When tetragonal Hf2MnB2 (hafnium manganese boride) (P4/mbm, tetragonal) is calculated with r2SCAN meta-GGA, the colour parameter L* is 76, the redness (a*) is -1, the color parameter b* is -4 and the C* (CIELAB color) is 4.

We ran r2SCAN meta-GGA on SrMgSn2 (Pnma) and found that its colour parameter L* is 78, its redness (a*) is -1, its color parameter b* is -4 and its C* (CIELAB color) is 4.

When hcp scandium (P6_3/mmc, hexagonal) is calculated with r2SCAN meta-GGA, the colour parameter L* is 78, the redness (a*) is 2, the color parameter b* is -4 and the C* (CIELAB color) is 4.

When monoclinic Y2In2Ga intermetallic (C2/m, monoclinic) is calculated with r2SCAN meta-GGA, the colour parameter L* is 77, the redness (a*) is 0.00, the color parameter b* is 3 and the C* (CIELAB color) is 3.

When NiPd2Al3 (P4/mmm) is calculated with r2SCAN meta-GGA, the colour parameter L* is 65, the redness (a*) is 25, the color parameter b* is -2 and the C* (CIELAB color) is 25.

We ran r2SCAN meta-GGA on tetragonal CaLa2MgIr intermetallic (P4/mmm, tetragonal) and found that its colour parameter L* is 80, its redness (a*) is -5, its color parameter b* is 8 and its C* (CIELAB color) is 10.

We ran r2SCAN meta-GGA on hexagonal Ca2Pt intermetallic (P-62m, hexagonal) and found that its colour parameter L* is 81, its redness (a*) is -4, its color parameter b* is 23 and its C* (CIELAB color) is 23.

When tetragonal FePdO4 (iron palladium oxide) (I4_1md, tetragonal) is calculated with r2SCAN+U, the colour parameter L* is 66, the redness (a*) is 1, the color parameter b* is -2 and the C* (CIELAB color) is 2.